Simulation summary

1. KCoHfS3 (space group P21/m, No. 11): r2SCAN meta-GGA cohesive energy per atom with spin-orbit coupling (SOC) 4.81 eV atom⁻¹
2. YbIn2Se4 (space group Cccm, No. 66): r2SCAN+rVV10 E_hull 40 meV atom⁻¹, E_coh 3.72 eV atom⁻¹, ρ_calc 6.38 g cm⁻³, formation energy with SOC -1.088 eV atom⁻¹
3. ScGe (space group Cmcm, No. 63): r2SCAN meta-GGA ħω_p 4.01 eV, rms band velocity at the Fermi level 5.00 ×10⁵ m/s, product of resistivity and mean free path 15.8 ×10⁻¹⁶ Ω m², ωp,min 2.29 eV, largest principal plasma frequency 5.79 eV, product of resistivity and electron mean free path along the most favourable axis 7.36 ×10⁻¹⁶ Ω m²
4. kesterite Cu2MgSnSe4: r2SCAN + SOC (remark: The undoped crystal's own electrons and holes change the coefficient by 10 μV/K or more up to 10¹⁸ per cm³ at 300 K, up to 10¹⁹ at 600 K and up to 10²⁰ at 900 K, and the second set's often at heavier doping and lower temperature too. Those values, of which some even have their sign reversed, hang on the gap, and on giving electrons and holes the same relaxation time. r2SCAN usually makes a gap too narrow. HSE06 gives these bands a gap of 0.93 eV) undoped a-axis Seebeck coefficient at 300 K -329 μV/K, undoped a-axis Seebeck coefficient at 600 K -167 μV/K, undoped a-axis Seebeck coefficient at 900 K -141 μV/K, intrinsic Seebeck coefficient along the c axis at 300 K -312 μV/K, intrinsic Seebeck coefficient along the c axis at 600 K -147 μV/K, intrinsic Seebeck coefficient along the c axis at 900 K -91 μV/K